DFT results

Cd₃ZnO₄ (Pmn2₁), lithium incorporated on the cadmium sublattice, 4b site (0.25, 0.33, 0.5) / HSE (remark: further charges may be stable) / (+/−) charge transition level above the VBM: 0.24 eV / (+/−) charge transition level below the CBM: 1.06 eV
Nb₃Mn₃ZnSi₂ (P-62m), double counting: fixed, bands: r2scan, kelvin: 600 / r²SCAN+DMFT at 600 K with a fixed double counting / magnetic-ion PDOS normalized to the total DOS at the poorer DMFT gap edge (0 when the gap is absent or determined by a wide band): 0.00 %
SrPd₉Sb₂ (I4₁/amd) / r²SCAN / density of states at the Fermi energy: 0.42 per eV per atom
Sn₃GeSi₆ (R3m) / PET-MAD-S 1.6+D3(BJ) (machine-learned potential) / minimum optical phonon frequency ω_min at the Γ point (imaginary modes negative): 40.07 1/cm